First-principles data

| crystal | symmetry | functional | result |
|---|---|---|---|
| Au2 In1 Sn3 | Ibam, #72 | DFT-r2SCAN | plasma frequency 5.52 eV; rms Fermi velocity 8.44 ×10⁵ m/s; resistivity times mean free path 14.5 ×10⁻¹⁶ Ω m²; lowest plasma frequency 5.25 eV; highest plasma frequency 5.68 eV; resistivity times mean free path along best axis 13.7 ×10⁻¹⁶ Ω m² |
| Al11 Cr1 La1 | C2/m, #12 | DFT-r2SCAN | plasma frequency 3.92 eV; rms Fermi velocity 5.04 ×10⁵ m/s; resistivity times mean free path 17.3 ×10⁻¹⁶ Ω m²; lowest plasma frequency 2.56 eV; highest plasma frequency 4.60 eV; resistivity times mean free path along best axis 12.9 ×10⁻¹⁶ Ω m² |
| Ti3FeAl3Si2 | P-62m | DFT-r2SCAN | plasma frequency 1.90 eV; rms Fermi velocity 1.95 ×10⁵ m/s; resistivity times mean free path 33.3 ×10⁻¹⁶ Ω m²; lowest plasma frequency 1.18 eV; highest plasma frequency 2.17 eV; resistivity times mean free path along best axis 27.6 ×10⁻¹⁶ Ω m² |
| Bi4 Pt1 Rh3 | P2/m, #10 | DFT-r2SCAN | plasma frequency 5.69 eV; rms Fermi velocity 6.79 ×10⁵ m/s; resistivity times mean free path 11.0 ×10⁻¹⁶ Ω m²; lowest plasma frequency 5.15 eV; highest plasma frequency 6.09 eV; resistivity times mean free path along best axis 9.57 ×10⁻¹⁶ Ω m² |
| Ti6SnBi | Pm-3 | DFT-r2SCAN | plasma frequency 2.64 eV; rms Fermi velocity 2.16 ×10⁵ m/s; resistivity times mean free path 17.9 ×10⁻¹⁶ Ω m²; spin polarisation of current 25 % |
| Mn1 Rh2 Se2 Te2 | C2/m, #12 | DFT-r2SCAN | plasma frequency 0.74 eV; rms Fermi velocity 2.63 ×10⁵ m/s; resistivity times mean free path 259 ×10⁻¹⁶ Ω m²; lowest plasma frequency 0.61 eV; highest plasma frequency 0.87 eV; resistivity times mean free path along best axis 188 ×10⁻¹⁶ Ω m² |
| Ca2IrZn | Amm2 | DFT-r2SCAN | plasma frequency 3.72 eV; rms Fermi velocity 5.71 ×10⁵ m/s; resistivity times mean free path 20.9 ×10⁻¹⁶ Ω m²; lowest plasma frequency 2.86 eV; highest plasma frequency 4.71 eV; resistivity times mean free path along best axis 13.9 ×10⁻¹⁶ Ω m² |
| Al6 Mg1 Rh5 | Immm, #71 | DFT-r2SCAN | plasma frequency 3.78 eV; rms Fermi velocity 5.07 ×10⁵ m/s; resistivity times mean free path 19.7 ×10⁻¹⁶ Ω m²; lowest plasma frequency 3.43 eV; highest plasma frequency 4.10 eV; resistivity times mean free path along best axis 17.5 ×10⁻¹⁶ Ω m² |
| Hf1 Rh2 Y1 | P4/mmm, #123 | DFT-r2SCAN | plasma frequency 5.64 eV; rms Fermi velocity 5.93 ×10⁵ m/s; resistivity times mean free path 9.71 ×10⁻¹⁶ Ω m²; lowest plasma frequency 4.52 eV; highest plasma frequency 6.12 eV; resistivity times mean free path along best axis 8.40 ×10⁻¹⁶ Ω m² |
| Ca1 Sn2 Zn2 | P2₁/m, #11 | DFT-r2SCAN | plasma frequency 3.93 eV; rms Fermi velocity 9.69 ×10⁵ m/s; resistivity times mean free path 34.2 ×10⁻¹⁶ Ω m²; lowest plasma frequency 1.50 eV; highest plasma frequency 5.16 eV; resistivity times mean free path along best axis 22.5 ×10⁻¹⁶ Ω m² |
| Ba2 Ga1 Sn3 | Cm, #8 | DFT-r2SCAN | plasma frequency 2.91 eV; rms Fermi velocity 5.09 ×10⁵ m/s; resistivity times mean free path 30.6 ×10⁻¹⁶ Ω m²; lowest plasma frequency 2.64 eV; highest plasma frequency 3.05 eV; resistivity times mean free path along best axis 27.8 ×10⁻¹⁶ Ω m² |
| Ni2FeGa | Fm-3m | DFT-r2SCAN | plasma frequency 6.45 eV; rms Fermi velocity 4.38 ×10⁵ m/s; resistivity times mean free path 6.89 ×10⁻¹⁶ Ω m²; spin polarisation of current 64 % |
| La6Rh3Pt | P21/m | DFT-r2SCAN | plasma frequency 1.97 eV; rms Fermi velocity 2.40 ×10⁵ m/s; resistivity times mean free path 33.0 ×10⁻¹⁶ Ω m²; lowest plasma frequency 1.85 eV; highest plasma frequency 2.19 eV; resistivity times mean free path along best axis 28.1 ×10⁻¹⁶ Ω m² |
| La1 Ni5 Si3 | Cmcm, #63 | DFT-r2SCAN | plasma frequency 2.68 eV; rms Fermi velocity 3.03 ×10⁵ m/s; resistivity times mean free path 22.5 ×10⁻¹⁶ Ω m²; lowest plasma frequency 2.35 eV; highest plasma frequency 3.07 eV; resistivity times mean free path along best axis 17.3 ×10⁻¹⁶ Ω m² |
| Ba5Sn4 | C2/m | DFT-r2SCAN | plasma frequency 0.87 eV; rms Fermi velocity 2.64 ×10⁵ m/s; resistivity times mean free path 192 ×10⁻¹⁶ Ω m²; lowest plasma frequency 0.65 eV; highest plasma frequency 1.05 eV; resistivity times mean free path along best axis 143 ×10⁻¹⁶ Ω m² |
| Pd1 Rh2 Y4 | I4̄2d, #122 | DFT-r2SCAN | plasma frequency 2.25 eV; rms Fermi velocity 3.76 ×10⁵ m/s; resistivity times mean free path 39.0 ×10⁻¹⁶ Ω m²; lowest plasma frequency 2.16 eV; highest plasma frequency 2.29 eV; resistivity times mean free path along best axis 37.6 ×10⁻¹⁶ Ω m² |